First-principles data

Within r²SCAN+rVV10, hexagonal TiB2(10-11)/cubic CdSe(110) is found to have a shortest film–substrate distance of 2.06 Å and an interface dipole of 0.17 eV. Within r²SCAN+rVV10, P-3m1 BaMg2P2(0001) on R-3c LaAlO3(01-12) is found to have a shortest film–substrate distance of 1.90 Å. Within r²SCAN+rVV10, hexagonal MnAs(10-11)/rhombohedral GeSb2Te4(0001) is found to have a shortest film–substrate distance of 2.67 Å and an interface dipole of -1.13 eV. hexagonal AuSn(10-11)/cubic BaSe(100) was studied in r²SCAN+rVV10, where its shortest film–substrate distance equals 2.62 Å and its interface dipole equals 1.56 eV. hexagonal V2AlC(0001)/orthorhombic Ag3AsS4(010) was studied in r²SCAN+rVV10, where its shortest film–substrate distance equals 2.26 Å and its interface dipole equals -0.44 eV. Within r²SCAN+rVV10, orthorhombic Ag3PS4(010)/cubic Si(111) is found to have a shortest film–substrate distance of 2.12 Å. CrB-type NiB(111)/trigonal CdAs2O6(10-11) was studied in r²SCAN+rVV10, where its shortest film–substrate distance equals 1.32 Å and its interface dipole equals -0.35 eV. Within r²SCAN+rVV10, orthorhombic TiGe2(010)/cubic KCl(110) is found to have a shortest film–substrate distance of 2.68 Å and an interface dipole of 2.09 eV. Within r²SCAN+rVV10, face-centered cubic Pt(110)/tetragonal MnF2(100) is found to have a shortest film–substrate distance of 2.22 Å and an interface dipole of -0.41 eV. delafossite PtCoO2(0001)/rhombohedral Al2O3(0001) was studied in r²SCAN+rVV10, where its shortest film–substrate distance equals 2.34 Å and its interface dipole equals 2.83 eV. Within r²SCAN+rVV10, trigonal AlPO4(10-10)/trigonal SiO2(10-10) is found to have a shortest film–substrate distance of 1.67 Å. Within r²SCAN+rVV10, hexagonal AlB2(0001)/quartz-type AlAsO4(0001) is found to have a shortest film–substrate distance of 1.76 Å and an interface dipole of -0.37 eV.